First-principles data

Crystal; Symmetry; Theory; Result
Mn2IrB2; Cmmm; PET-OMat-S (machine-learned potential); "unit cell volume (10 atoms) 96.95 Å³; volume per atom 9.695 Å³"
Li3VO4; C2/m; MACE-MPA-0 (machine-learned potential); "unit cell volume 142.2 Å³; number of formula units Z 2"
Ag3P; Pm-3m; WC; unit cell volume (4 atoms) 105.7 Å³
BaCaPF; P4/nmm; r2SCAN; "unit cell volume (Z = 2) 206.4 Å³; volume per atom 25.80 Å³"
RhCo3Ni; Imm2; MACE-MPA-0 (machine-learned potential); "unit cell volume 117.8 Å³; number of atoms in the cell 10"
AcAg2BS4; I222; r2SCAN; unit cell volume (Z = 2) 322.6 Å³
Ga2AlP3; P3m1; PBEsol; "unit cell volume 121.7 Å³; number of formula units Z 1; volume per atom 20.29 Å³"
TiSiC2; P3m1; MACE-MPA-0+D3(BJ) (machine-learned potential); "unit cell volume (4 atoms) 45.38 Å³; volume per atom 11.35 Å³"